Simulation summary

crystal & symmetry & functional & 400–700 nm absorption cross section per volume of a sphere in water in the small-particle limit [μm²/μm³] & 700–1350 nm absorption cross section per volume of a sphere in water in the small-particle limit [μm²/μm³] \\
\hline
Rh2AuAl8 & C2/m & DFT (r2SCAN) & 11 & 5.1 \\
Fe$_6$MnV & #200 & DFT (r2SCAN) & 11 & 3.2 \\
SnVZr & #139 & DFT (r2SCAN) & 14 & 5.0 \\
Ag$_5$AuZn$_4$ & #12 & DFT (r2SCAN) & 14 & 2.4 \\